Calculated properties

Calculations on orthorhombic La$_{5}$Ga$_{2}$Bi$_{2}$ in #64 with r2SCAN+rVV10 yield a Ga 4p electron count per atom (filled states) of 2.3, a Ga 4p-band center vs. E$_{F}$ (occupied states) of -1.05 eV, a Bi 6s electron count per atom (filled states) of 1.6, a Bi 6s-band center vs. E$_{F}$ (occupied states) of -10.73 eV, a Bi 6p electron count per atom (filled states) of 3.7 and a Bi 6p-band center vs. E$_{F}$ (occupied states) of -2.29 eV.
Calculations on Nb6VSn in Cmmm with DFT-r2SCAN yield a Sn 5p electron count per atom (filled states) of 2.9 and a Sn 5p-band center vs. E$_{F}$ (occupied states) of -3.30 eV.